Simulation summary

CdHf₂N₃ (R3̄m) / r²SCAN+rVV10 / density 10.05 g/cm³ / cohesive energy 6.23 eV/atom / states at Fermi level 0.272 per eV per atom
BaAu₂S₈O₂₈ (C2) / r²SCAN+rVV10 / density 3.54 g/cm³ / energy above competing phases 22 meV/atom / cohesive energy 4.21 eV/atom
AgMnF₃ (R3̄c) / r²SCAN+U / density 5.40 g/cm³
NaVW₂O₈ (P2/c) / r²SCAN+U / density 6.71 g/cm³ / energy above competing phases -14 meV/atom
KNaCrO₄ (P1̄), spin-paired calculation / r²SCAN / density 2.56 g/cm³ / cohesive energy 4.47 eV/atom
VW₆Os (I4/mmm) / r²SCAN / density 18.16 g/cm³ / energy above competing phases 84 meV/atom / cohesive energy 7.57 eV/atom / states at Fermi level 0.48 per eV per atom
Hf₂Rh (I4/mcm) / r²SCAN+rVV10 / density 13.28 g/cm³ / energy above competing phases 58 meV/atom / cohesive energy 7.02 eV/atom / states at Fermi level 1.12 per eV per atom
Rb₃BiF₆ (P3̄1c) / r²SCAN / density 4.24 g/cm³ / cohesive energy 3.73 eV/atom
Er₂Ir₆B (Fm3̄m) / GGA-PBE / density 17.98 g/cm³ / energy above competing phases -51 meV/atom / states at Fermi level 0.44 per eV per atom
KBCl₄ (P6₃) / GGA-PBE / density 1.70 g/cm³ / energy above competing phases -21 meV/atom / cohesive energy 3.50 eV/atom
ZnCrO₄ (I4̄) / r²SCAN+U / density 2.66 g/cm³
NbFe₆Ge₆ (P6/mmm) / GGA-PBE / density 8.10 g/cm³ / energy above competing phases 3 meV/atom / cohesive energy 4.71 eV/atom / states at Fermi level 0.67 per eV per atom
Cs2MnCrO4 (C2221) / GGA-PBE / density 4.68 g/cm³ / energy above competing phases 116 meV/atom / cohesive energy 4.43 eV/atom
Rb₃HgBr₅ (I4/mcm) / r²SCAN+rVV10 / density 4.50 g/cm³ / cohesive energy 2.70 eV/atom
K₃Bi₄Se₈ (R3̄m) / r²SCAN+rVV10 / density 5.59 g/cm³ / energy above competing phases 56 meV/atom / cohesive energy 3.07 eV/atom / states at Fermi level 0.62 per eV per atom
ThTcH4 (P-6m2) / r²SCAN / density 9.20 g/cm³ / energy above competing phases 346 meV/atom / cohesive energy 3.70 eV/atom / states at Fermi level 0.38 per eV per atom
CoP₂O₇ (P2₁) / r²SCAN+U / density 3.36 g/cm³ / energy above competing phases 127 meV/atom
Ni₅Co₄S₈ (F4̄3m) / GGA-PBE / density 5.26 g/cm³ / energy above competing phases 21 meV/atom / cohesive energy 4.44 eV/atom / states at Fermi level 0.77 per eV per atom
Sr₅In₃ (I4/mcm) / r²SCAN+rVV10 / density 4.16 g/cm³ / energy above competing phases 15 meV/atom / cohesive energy 2.65 eV/atom / states at Fermi level 0.73 per eV per atom
La2Ni2I (P63/mmc) / r²SCAN+rVV10 / density 6.77 g/cm³ / energy above competing phases -61 meV/atom / cohesive energy 4.72 eV/atom / states at Fermi level 0.84 per eV per atom
Cs₂NiF₆ (Fm3̄m) / r²SCAN+U / density 4.14 g/cm³ / energy above competing phases -108 meV/atom
CsRbAu2 (Fm-3m) / r²SCAN / density 6.89 g/cm³ / energy above competing phases 24 meV/atom / cohesive energy 2.39 eV/atom
Ca₇Ni₄Sn₁₃ (P4/m) / r²SCAN / density 5.93 g/cm³ / energy above competing phases -1 meV/atom / cohesive energy 3.67 eV/atom / states at Fermi level 0.43 per eV per atom
Co3FeO6 (R3) / GGA-PBE / density 6.27 g/cm³ / cohesive energy 4.95 eV/atom
Hg₂In₄SeS₇ (R3m) / r²SCAN / density 5.80 g/cm³ / energy above competing phases 7 meV/atom / cohesive energy 3.04 eV/atom
K₄BaP₂ (R3̄m) / r²SCAN / density 2.55 g/cm³ / energy above competing phases 80 meV/atom / cohesive energy 2.25 eV/atom
SmMnCoSiC (Cmc21) / r²SCAN / density 7.15 g/cm³ / energy above competing phases 35 meV/atom / states at Fermi level 0.57 per eV per atom
Cd₂TeSe (P3m1) / rev-vdW-DF2 / density 5.58 g/cm³
Mo2O6·H2O (R3) / r²SCAN / density 3.42 g/cm³ / energy above competing phases 12 meV/atom / cohesive energy 5.04 eV/atom
Rb₂BeTiO₄ (F4̄3m) / r²SCAN / density 3.89 g/cm³ / energy above competing phases 48 meV/atom / cohesive energy 5.33 eV/atom
CrSCl (Pmma) / r²SCAN+rVV10 / density 3.43 g/cm³ / energy above competing phases 76 meV/atom / cohesive energy 3.93 eV/atom
Ba2AuO3Br (Cmcm) / r²SCAN / density 6.18 g/cm³ / energy above competing phases 60 meV/atom / cohesive energy 4.42 eV/atom